Calculated properties

Task: estimate the r²SCAN+rVV10 result for monoclinic RbTaSBr4 (C2).
Answer: electron mass (at 7° from c) 0.65 m_e, electron mass (at 7° from the normal to the bc plane) 2.8 m_e and electron mass (along b) 5.4 m_e

Q: What does r²SCAN+rVV10 give for monoclinic Cs3TbY2S6 (C2/m)?
A: The electron mass (along a) is 0.45 m_e, the electron mass (along b) is 0.45 m_e and the electron mass (normal to the ab plane) is 0.57 m_e.

Task: estimate the r²SCAN result for monoclinic Na3Ca2TaS6 (C2/m).
Answer: electron mass (at 3° from the normal to the bc plane) 0.98 m_e, electron mass (along b) 1.2 m_e and electron mass (at 3° from c) 1.3 m_e

Q: What does r²SCAN+rVV10 give for RbKGeS3 (C2/m)?
A: The electron mass (along b) is 0.74 m_e, the electron mass (at 21° from the normal to the ab plane) is 0.80 m_e and the electron mass (along [10−1]) is 2.7 m_e.